Computed values

At the GGA-PBEsol level, MoTa (Pm-3m, cubic) shows a volume of the conventional unit cell of 32.68 Å³, a number of atoms in the cell of 2 and a volume per atom of 16.34 Å³.
According to r2SCAN+rVV10, CrNbSc2C3 (Cmcm, orthorhombic) has a cell volume (28 atoms) of 352.0 Å³.
At the vdW-DF2 level, Pb3SnPt12 (Im-3m, cubic) shows a unit cell volume (Z = 2) of 625.8 Å³.
At the AM05 level, Ag3Pt (Pm-3m) shows a volume of the unit cell (Z = 1) of 64.85 Å³.
According to r²SCAN, SnAl3Au4Ca2 (P-4m2, tetragonal) has a cell volume V (10 atoms) of 209.8 Å³.
According to r2SCAN+rVV10, Sn3SrS4 (Pm, monoclinic) has a unit cell volume of 199.1 Å³, a number of formula units Z of 1 and a volume per atom of 24.89 Å³.
According to Stillinger-Weber (force field), Cd8S5Se2Te (P3m1, trigonal) has a cell volume of 424.8 Å³ and a number of formula units Z of 1.
At the GFN1-xTB (tight binding) level, W3TiS4Se4 (P-6m2) shows a unit cell volume of 211.8 Å³ and a number of formula units Z of 1.
At the GGA-PBEsol level, half-Heusler PdScSb shows a conventional cell volume (12 atoms) of 249.1 Å³.
According to r²SCAN, In4SeS5 (Pmmn, orthorhombic) has a unit cell volume of 495.0 Å³ and a number of formula units Z of 2.
According to PBE+U, SnV4Pb5O15 (Cm, monoclinic) has a unit-cell volume of 739.0 Å³ and a number of atoms in the cell of 50.
According to r2SCAN+rVV10, CH3NH3SnCl3 (Pm, monoclinic) has a cell volume of 178.1 Å³ and a number of atoms in the cell of 12.
According to HSE06, CuGaOS (P21/c) has a unit cell volume (Z = 4) of 274.6 Å³.
At the r²SCAN level, Tb2Ni2Al (Immm) shows a unit cell volume (10 atoms) of 186.0 Å³.
According to r²SCAN, Ir7PdSi4 (I-42m, tetragonal) has a cell volume of 354.4 Å³ and a number of formula units Z of 2.
At the r²SCAN level, GaIr2Hf (Fmmm, orthorhombic) shows a volume of the unit cell of 249.2 Å³ and a number of formula units Z of 4.
At the BEEF-vdW level, alpha-Y shows a cell volume (2 atoms) of 65.16 Å³.
At the GGA-PBE level, Co (Fd-3m, cubic) shows a unit cell volume of 274.9 Å³ and a number of atoms in the cell of 24.
According to MACE-MPA-0 (machine-learned potential), Ag4Zr (I4/m, tetragonal) has a unit cell volume of 184.5 Å³ and a number of formula units Z of 2.
According to r²SCAN, MgGaIrO5 (P-1) has a unit cell volume of 170.1 Å³ and a number of formula units Z of 2.
According to HSEsol, Ga2Sr3O6 (I4/mmm, tetragonal) has a unit cell volume (Z = 2) of 290.2 Å³ and a volume per atom of 13.19 Å³.
According to AM05, Fe2P (P-62m, hexagonal) has a cell volume V (9 atoms) of 94.23 Å³.
According to r²SCAN, InCoSc2C (P4/mmm, tetragonal) has a unit cell volume (Z = 1) of 80.80 Å³ and a volume per atom of 16.16 Å³.
At the GGA-PBEsol level, A15 SnTa3 shows a unit cell volume (8 atoms) of 145.8 Å³.
At the GGA-PBEsol level, CuHf2 (C2/m) shows a conventional cell volume of 219.0 Å³ and a number of formula units Z of 4.
According to WC, PtCu3 (I4/mmm, tetragonal) has a unit cell volume of 99.33 Å³ and a number of formula units Z of 2.
At the Tersoff (force field) level, Ge3Si (P-3m1) shows a unit cell volume of 175.5 Å³, a number of formula units Z of 2 and a volume per atom of 21.94 Å³.
According to PET-OMat-S (machine-learned potential), AlGa3Sb3As (Pm, monoclinic) has a volume of the conventional unit cell of 228.4 Å³ and a number of formula units Z of 1.
According to GGA-PBEsol, Zn3CdSe4 (R3m, rhombohedral) has a unit cell volume (hexagonal axes) of 569.0 Å³, a number of atoms in the cell of 24 and a volume per atom of 23.71 Å³.
According to HSE06, AlLa3O6 (Cmc2_1, orthorhombic) has a volume of the conventional unit cell of 618.8 Å³, a number of atoms in the cell of 40 and a volume per atom of 15.47 Å³.
At the HSEsol level, mullite-type Al2Ga2Bi2O9 shows a conventional cell volume (Z = 2) of 362.7 Å³.
According to GGA-PBEsol, B2 AlIr has a cell volume of 26.80 Å³, a number of atoms in the cell of 2 and a volume per atom of 13.40 Å³.